DFT results

tantalum disulfide, two-dimensional structure | r²SCAN+D3(BJ) | workfunction 6.05 eV
β-LiSn (space group No. 141), neutral tin vacancy (site 2 of 2), 24-atom cell | r²SCAN | density of states within about 0.4 eV of the Fermi energy 0.254 states/eV per atom
monoclinic K2PuHfSe4 (space group P2/m) | HSE | calculated E$_{g}$ 0.00 eV
YCrGa$_{5}$ (space group No. 123), no spin | GGA-PBEsol | volume 17.4 Å^3/atom
Zr$_{4}$ZnSn (space group No. 124) | r²SCAN | L* 77 | CIELAB a* -1 | b* coordinate in CIELAB colour space 5 | chroma (C*$_{ab}$) 6
SrGa2O4 (space group P21/c), interstitial H | r²SCAN with HSE06 band edges | ε(+/-) − E$_{v}$ 4.06 eV | E$_{c}$ − ε(+/-) 0.87 eV
beta-calcium nitride, nitrogen-site phosphorus | HSE | ε(+/0) − E$_{v}$ 0.15 eV | E$_{c}$ − ε(+/0) 1.57 eV
Y$_{2}$Ni$_{3}$InGe$_{4}$ (space group No. 115) | MACE-MPA-0 (machine-learned potential) (remark: without LO-TO splitting) | ω$_{max}$(Γ) 280 cm^-1
Sc$_{8}$RhZn$_{2}$ (space group No. 12) | r²SCAN | density of electronic states at ε$_{F}$ 0.64 per eV per atom
ZnGa2GeN4 (space group I-42m), Ga on Zn's site | r²SCAN with HSE06 band edges | ε(+/0) − E$_{v}$ 2.96 eV | E$_{c}$ − ε(+/0) 0.03 eV
Mn$_{5}$SnO$_{12}$ (space group No. 12), at 300 K | r²SCAN+U+rVV10 | grain-interior phonon thermal conductivity parallel to a at 100 nm grain size 40 W/(m·K) | lattice thermal conductivity along the b axis within a single 100 nm grain 37 W/(m·K) | intragrain lattice thermal conductivity along c for a grain size of 100 nm 2.2 W/(m·K)
La$_{4}$NiO$_{8}$ (space group No. 65) | r²SCAN | volume 13.8 Å^3/atom
ScW$_{3}$B$_{4}$ (space group No. 25) | r²SCAN | unscreened Drude plasma frequency ħω_p 3.59 eV | smallest principal value of unscreened ħω_p 2.91 eV | lowest-energy plasmon 23.83 eV | solar energy absorption of an opaque layer 44 % | luminous transmittance T$_{lum}$ for a 10 nm thin film 19 % | hyperbolic bandwidth 0.00 eV
2H-copper indium oxide (space group No. 194), indium-site tin, in the growth that favours it most | r²SCAN with HSE06 band edges | formation energy ΔE$_{f}$ with the Fermi level at the center of the bandgap 0.45 eV
TiTa$_{4}$ (space group No. 166) | GGA-PBEsol | in-plane ρ$_{0}$ × λ (⊥ c) 5.676 10⁻¹⁶ Ω m² | product of resistivity and electron mean free path along the c direction 5.693 10⁻¹⁶ Ω m² | Poisson's ratio from the Hill-averaged bulk and shear moduli 0.367 | longitudinal wave velocity of the polycrystalline aggregate 4.205 km s⁻¹ | isotropic aggregate V$_{S}$ 1.926 km s⁻¹ | Debye temperature from elastic constants 249.4 K
Ni$_{7}$GaAs$_{2}$ (space group No. 139) | r²SCAN | reflectance at 589 nm 63.53 % | real part of the complex refractive index at 589 nm 2.237 | Im(ñ) at 589 nm 3.750 | real part of the complex refractive index at 193 nm 1.723 | Im(ñ) at 193 nm 1.820